Task: estimate the r2SCAN result for Ba2Mg15Al2 (R-3m) (remark: metallic, and in good metals electrons carry most of the heat).
Answer: bulk over shear modulus 1.19, longitudinal sound speed 5.57 km/s, transverse sound speed 3.51 km/s, mean sound speed 3.86 km/s, Debye temperature 390 K and minimum lattice thermal conductivity 0.81 W/(m K)

Task: estimate the r2SCAN result for GaMo4S8 (F-43m) (remark: the magnetic order is undecided).
Answer: largest atomic moment 0.18 μB, magnetisation 0.05 T and lead of parallel spins over the best other order 1 meV per magnetic atom

Q: What does GAM give for In2Al2PBi3 (R3m)?
A: The volume is 35 Å³/atom.

Task: estimate the r2SCAN result for La4Au9Al13 (P-6m2).
Answer: shear modulus 47.4 GPa, Young's modulus 124 GPa, Poisson ratio 0.31, density 8.71 g/cm³, hydrostatic bulk modulus 108 GPa and universal anisotropy index 0.15

Task: estimate the r²SCAN+U result for Ba2FeO4 (P21/c) (at 300 K).
Answer: frequency below which heat is carried in 100 nm grains (50%) 44 cm-1 and frequency below which heat is carried in 100 nm grains (90%) 305 cm-1

Task: estimate the MACE-MPA-0 (machine-learned potential) result for ZrInSb2 (Amm2) (remark: without LO-TO splitting).
Answer: highest zone-center phonon frequency 157 cm-1

Q: What does r2SCAN give for Mn3GeO8 (Pm)?
A: The free path beyond which half of the heat is carried at 300 K by the Boltzmann equation in r2SCAN is 91.0 nm and the share of the heat-carrying phonons' scattering that is by four-phonon collisions at 300 K by the Boltzmann equation in r2SCAN is 2.2 %.

Q: What does evGW0@r²SCAN give for GeSi5N8 (F-43m) (under 6 GPa)?
A: The calculated band gap is 5.3 eV.

Task: estimate the r²SCAN with spin–orbit coupling result for RuAl2 (Fddd) (remark: The undoped crystal's own electrons and holes change the coefficient by 10 μV/K or more up to 10¹⁸ per cm³ at 300 K, up to 10¹⁹ at 600 K and up to 10¹⁹ at 900 K, and the second set's often at heavier doping and lower temperature too. Those values hang on the gap, and on giving electrons and holes the same relaxation time. HSE06 gives these bands a gap of 0.58 eV).
Answer: undoped conductivity over relaxation time (a, 300 K) 0.17 ×10¹⁸ per Ω m s, undoped conductivity over relaxation time (a, 600 K) 2.0 ×10¹⁸ per Ω m s, undoped conductivity over relaxation time (a, 900 K) 5.5 ×10¹⁸ per Ω m s, undoped conductivity over relaxation time (b, 300 K) 0.084 ×10¹⁸ per Ω m s, undoped conductivity over relaxation time (b, 600 K) 1.0 ×10¹⁸ per Ω m s and undoped conductivity over relaxation time (b, 900 K) 2.9 ×10¹⁸ per Ω m s

Q: What does r2SCAN give for ScZrAsP (P4/mmm)?
A: The resistivity times mean free path along worst axis is 15.0 ×10⁻¹⁶ Ω m².

Q: What does HSE06 give for Na2YScTe4 (P2/m)?
A: The calculated band gap is 1.6 eV.

Q: What does r²SCAN+rVV10 with HSE06 band edges give for a cadmium-site vacancy (V_Cd) in Ag2CdGeTe3Se (Cm) (growth conditions most conducive to defect formation)?
A: The formation energy with Fermi level at valence band top (charge +2) is 2.10 eV, the formation energy with Fermi level at valence band top (charge 0) is 1.30 eV, the formation energy with Fermi level at valence band top (charge -1) is 1.43 eV and the formation energy with Fermi level at valence band top (charge -2) is 1.60 eV.

Q: What does r²SCAN shifted to the HSE06 gap give for Li4Zn(PO4)2 (P2_1/c)?
A: The refractive index at long wavelengths is 1.57, the electronic permittivity is 2.46, the refractive index at 589 nm is 1.58, the birefringence at long wavelengths is 0.004, the birefringence at 589 nm is 0.005 and the Abbe number is 80.

Q: What does r2SCAN give for a (110)-oriented surface of Zr2Se (Pnnm) (top layer Zr, then Se, Se (out of Zr2Se2) and Zr2Se and, on the other side, top layer Se, then Zr, Zr2Se (out of Zr2Se2) and Zr)?
A: The mean surface energy is 1.40 J/m² and the mean tensile surface stress averaged over directions is 1.1 N/m.

Task: estimate the r2SCAN result for Rh4GaAlSn2 (Pmmm).
Answer: volume 15 Å³/atom

Task: estimate the r²SCAN+rVV10 result for C18H12O4S4 (P-1).
Answer: energy above hull 232 meV/atom, cohesive energy 5.15 eV/atom and density 1.73 g/cm³